Calculated properties

formula	symmetry	functional	result
Sc6Pd5Ge	Immm	DFT-r2SCAN	unit-cell volume (Z = 2) 432.7 Å³
Nb3Ba4LiO12	Im-3m	DFT-HSE06	unit-cell volume (Z = 2) 550.9 Å³
CuLi4TeO6	C2	r²SCAN+U	unit-cell volume (24 atoms) 223.0 Å³
RuBaI6	P-1	r²SCAN+rVV10	unit-cell volume (Z = 2) 628.8 Å³
Zn2Ir2NbTiMg2	P-4m2	DFT-PBEsol	unit-cell volume (Z = 1) 121.3 Å³
NaSiO3H	P1	optB86b-vdW	unit-cell volume 140.2 Å³; number of formula units Z 2
C6H6N4	P-1	HSE06+D3	unit-cell volume 155.7 Å³; number of atoms in the cell 16; volume per atom 9.730 Å³
CeYGa4	P6/mmm	DFT-r2SCAN	unit-cell volume 130.3 Å³; number of formula units Z 1
NbNi3	P63/mmc	DFT-PBEsol	unit-cell volume (Z = 2) 95.16 Å³
CsCl-type PtSc	-	DFT-PBEsol	unit-cell volume (Z = 1) 34.68 Å³
Zn2Au4Ba3	C2/m	DFT-r2SCAN	unit-cell volume (18 atoms) 504.9 Å³
AlAuS2	P6_3/mmc	r²SCAN+D4	unit-cell volume (8 atoms) 153.1 Å³
SnOSe	P2_13	DFT-PBE	unit-cell volume 221.4 Å³; number of formula units Z 4
TiHf3N2	Amm2	DFT-r2SCAN	unit-cell volume 175.2 Å³; number of formula units Z 2
Hf3CBi2N	R3m	DFT-r2SCAN	unit-cell volume (hexagonal axes) 405.7 Å³; number of atoms in the cell 21
Li2SiCl6	Fm-3m	DFT-r2SCAN	unit-cell volume (Z = 4) 810.7 Å³
BePdLi	P4/nmm	DFT-r2SCAN	unit-cell volume 159.6 Å³; number of formula units Z 4; volume per atom 13.30 Å³
Bi3Tl4Na4Cs4Sb	R3m	DFT-r2SCAN	unit-cell volume (hexagonal axes, Z = 3) 1969 Å³
Mn2GeO5	Pmmn	r²SCAN+U+rVV10	unit-cell volume 190.2 Å³; number of formula units Z 2; volume per atom 11.89 Å³
MgAs2	I4_122	SevenNet-0 (machine-learned potential)	unit-cell volume (12 atoms) 298.2 Å³
ScYO3	R32	DFT-PBE	unit-cell volume (hexagonal axes) 398.8 Å³; number of formula units Z 6
VTlK2Se4	I-42m	DFT-r2SCAN	unit-cell volume (16 atoms) 490.0 Å³; volume per atom 30.62 Å³
GaAs	R-3m	PBE+D3(BJ)	unit-cell volume (hexagonal axes, 12 atoms) 281.9 Å³
InSe2	P1	DFT-r2SCAN	unit-cell volume (6 atoms) 175.9 Å³; volume per atom 29.31 Å³
InLa	Imma	DFT-r2SCAN	unit-cell volume (Z = 4) 242.8 Å³
Zn4CaLi8	I4/mmm	DFT-r2SCAN	unit-cell volume 465.7 Å³; number of atoms in the cell 26; volume per atom 17.91 Å³
CuPd3	R-3m	DFT-r2SCAN	unit-cell volume (hexagonal axes, Z = 3) 170.4 Å³; volume per atom 14.20 Å³
HgZnPo2O6	R3	r²SCAN+D4	unit-cell volume (hexagonal axes) 424.2 Å³; number of formula units Z 3; volume per atom 14.14 Å³
ScY3Ge8	C222	MACE-MPA-0 (machine-learned potential)	unit-cell volume (Z = 2) 514.7 Å³
Mg3YAsP2	P-3m1	r²SCAN+rVV10	unit-cell volume 316.1 Å³; number of atoms in the cell 14
buetschliite (K2CaC2O6)	-	DFT-PBEsol	unit-cell volume (hexagonal axes) 449.1 Å³; number of formula units Z 3
FeS	P4/nmm	rev-vdW-DF2	unit-cell volume (4 atoms) 63.37 Å³; volume per atom 15.84 Å³